[PBEsol] rhombohedral Zr2CrZn3 in R-3m: mean density of states in a window of roughly ±0.4 eV centred on EF = 0.963 states/eV per atom, polycrystalline shear modulus in the Voigt-Reuss-Hill approximation = 57.42 GPa, Young's modulus (Voigt–Reuss–Hill average) = 147.1 GPa, single-crystal elastic constant C11 = 172.3 GPa, single-crystal elastic constant C12 = 81.29 GPa, single-crystal elastic constant C13 = 73.91 GPa
[r2SCAN] β-tungsten diphosphide, Li-for-W substitution (Li_W), 1 in every 12 substituted: substitutional energy = 1.49 eV
[PBEsol] Mg3CdTe4 in P-43m, -1% uniaxial strain along [111]: strain energy per atom = 0.480 meV atom⁻¹, applied uniaxial stress (σ > 0 for tension) = -0.435 GPa
[r2SCAN] orthorhombic RuIr3O8(001) surface in Immm, top layer 2 O, then RuIr3O4: tensile surface stress τ averaged over in-plane directions = 1.2 N/m
[r2SCAN] C49 zirconium disilicide: pressure shift rate of the highest-frequency vibrational mode = 4.0 cm-1/GPa, Gruneisen parameter of the highest phonon mode = 1.13, lowest mode gamma of vibrations at 50 cm-1 or higher = 0.93, bulk modulus of elasticity = 127 GPa
[r2SCAN with HSE06 band edges] As2O5 in P212121, Si on As's site, site 4a at 0.12 0.03 0.28 (remark: further charges may be stable): unpaired-electron count n_unp at a net charge of 0 = 1, unpaired-electron count n_unp at a net charge of -1 = 0.00
[r2SCAN+rVV10] BaSbI in Cmcm: small-sphere absorption in water over the 400–700 nm range = 34 μm²/μm³, small-sphere absorption in water over the 700–1350 nm range = 5.8 μm²/μm³
[HSE06] monoclinic LaSbS3 in P2_1/c: electronic contribution to the dielectric constant = 6.68, refractive index (RI) = 2.59, refractive index anisotropy (Δn) = 0.108, optical reflectivity at photon energies below Eg = 0.196, electronic polarisability = 20.1 Å³ per formula unit
[HSE06] CuAu-I GaAlAs2: valence-band Nv*K* at the HSE06 level = 1.5, HSE06 hole effective mass along the lightest direction = 0.46 m_0, HSE06 hole effective mass along the heaviest direction = 0.48 m_0, minimum vertical separation between the two highest valence bands near the VBM (HSE06) = 0.02 eV, assured HSE06 complexity factor for holes = 1.5, assured m*_DOS,h (HSE06) = 0.60 m_0
[r2SCAN+rVV10] KHoS2 (0001) (R-3m) with a La2Zr2O7 (110) (Fd-3m) overlayer: interface separation energy = 0.728 J/m^2, shortest nearest-neighbour distance across the interface = 2.58 Å, interface dipole potential = 2.27 eV
[r2SCAN] Pd4Pt4Sn in I4/mmm: C11 = 300 GPa, C12 = 150 GPa, C13 = 195 GPa, C33 = 259 GPa, C44 = 77.8 GPa, C66 = 35.0 GPa
[r2SCAN+U+rVV10] rhombohedral Tl2CaMnCl6 in R-3: Tl 6s orbital occupancy per atom = 2.0, DOS-weighted average of E − E_VBM over occupied Tl 6s states = -2.97 eV, Tl 6p orbital occupancy per atom = 0.7, Mn 3d orbital occupancy per atom = 5.2, DOS-weighted average of E − E_VBM over occupied Mn 3d states = -2.41 eV, Cl 3p orbital occupancy per atom = 5.6
[AMSET without the carriers' screening of phonons (r2SCAN's bands fitted to HSE06's, with spin-orbit coupling)] rhombohedral Sr2SeS in R-3m: hole mobility at 600 K (AMSET) = 4 cm²/(V s), maximum p-type power factor at 600 K from AMSET = 3.1 μW/(cm K²), AMSET thermopower at 600 K for 10¹⁹ cm⁻³ hole doping = 395 μV/K, ZT_max (p-type, T = 600 K, κph assumed) = 0.16, second-best-axis μp at 600 K computed with AMSET = 5 cm²/(V s), polar optical phonon scattering rate of holes in the pure crystal at 600 K = 437.5 per ps
[r2SCAN] orthorhombic BeSiO3 in Ibam: splitting of the top two valence bands = 0.52 eV
[r2SCAN] V2Fe3Pt3 in Pmmm: enthalpy of formation = -0.42 eV/atom
[r2SCAN] tetragonal CsIn2SbAs in I4mm: density = 5.23 g cm⁻³, formation energy ΔEcp relative to the most competing phases = 54 meV atom⁻¹, crystal binding energy relative to isolated atoms = 2.61 eV/atom, total DOS at the Fermi energy = 0.13 per eV per atom
[r2SCAN] orthorhombic V3Mn4Al in Pmmm: N_3d(EF) of V in states/(eV·V atom) = 0.32, N_3d(EF) of Mn in states/(eV·Mn atom) = 0.25, N_3p(EF) of Al in states/(eV·Al atom) = 0.24
[r2SCAN] cubic Sc2RuCu in Fm-3m: unscreened Drude plasma energy = 5.40 eV, energy of the lowest plasmon mode = 12.95 eV, negative of the ratio of the real to the imaginary part of the permittivity at 633 nm = 0.11, αs (opaque sample) = 41 %, light transmittance τv of a 10 nm layer = 33 %, interband ε2 averaged over 800–2500 nm = 31
[r2SCAN+rVV10] PbTiO3 (100) (P4mm) with a HfSi (001) (Pnma) overlayer: shortest nearest-neighbour distance across the interface = 1.78 Å, interface dipole potential = 0.296 eV
[r2SCAN] Fr4CuSi2O7 in P-1: electron effective mass in a direction tilted 7 degrees from the a axis = 35 m_0
[r2SCAN and r2SCAN+rVV10] tetragonal BaAg2SiSe4 in I-42m: largest component of the Pockels tensor = 2.31 pm/V, largest EO figure of merit n³r = 38.9 pm/V, largest electro-optic n³r normalised to the permittivity along the field = 3.68 pm/V
[r2SCAN+rVV10] Li2PdCl5 in Cmcm: density of states at the Fermi energy = 0.071 per eV per atom
[r2SCAN] tetragonal YPt2CuGa in I-4m2: electric field gradient (EFG) Vzz at yttrium nuclei = 9.68 ×10²¹ V/m², yttrium electric field gradient (EFG) asymmetry parameter = 0.00, electric field gradient (EFG) Vzz at copper nuclei = -1.02 ×10²¹ V/m², copper electric field gradient (EFG) asymmetry parameter = 0.00, magnitude of CQ(Cu) = 5.45 MHz, highest nuclear quadrupole resonance frequency of copper = 2.72 MHz
[r2SCAN] orthorhombic Au6Zn5 in Immm: plasma frequency ωp = 7.71 eV, root-mean-square Fermi velocity = 12.1 ×10⁵ m/s, resistivity–mean free path product (ρλ) = 10.4 ×10⁻¹⁶ Ω m², minimum plasma frequency = 7.15 eV, largest intraband plasma frequency = 8.16 eV, resistivity scaling figure of merit ρλ for the best axis = 9.30 ×10⁻¹⁶ Ω m²
[HSE06] tetragonal thallium monotelluride (TlTe) in I4/mcm: calculated VBM–CBM gap = 0.00 eV
[r2SCAN] hexagonal Cu6Sn in P6_3/m: enthalpy of formation = 0.05 eV/atom
[r2SCAN+SOC] orthorhombic Cu2SnTe3(010) surface in Imm2, 6.4 Å thick film: surface energy σ = 0.31 J/m^2
[r2SCAN] hexagonal Mn4GeSiC2 in P-6m2: Im ε_inter at ħω = 0.5 eV = 13, Im ε_inter at ħω = 0.75 eV = 23, Im ε_inter at ħω = 1 eV = 36, Im ε_inter at ħω = 1.25 eV = 31, Im ε_inter at ħω = 1.5 eV = 33, Im ε_inter at ħω = 2 eV = 30
[r2SCAN+rVV10] rhombohedral La6TeBr8 in R-3: lightness in the CIE L*a*b* color space = 69, CIELAB a* = 5, colour coordinate b* = 4, C* value in CIELAB color space = 7
[r2SCAN] Pd4Cu3Au2 in C2/m: unscreened Drude plasma energy = 5.14 eV, lowest principal unscreened plasma frequency = 4.86 eV, negative of the ratio of the real to the imaginary part of the permittivity at 633 nm = 0.50, αs (opaque sample) = 34 %, light transmittance τv of a 10 nm layer = 28 %, width of the hyperbolic region = 0.00 eV
[r2SCAN] WMo2 in P-3m1: N_5d(EF) of W in states/(eV·W atom) = 0.39, N_4d(EF) of Mo in states/(eV·Mo atom) = 0.44
[r2SCAN+rVV10] triclinic Pb4O2(SO4)(OH)2 in P-1: average volume per atom = 15.2 A^3/atom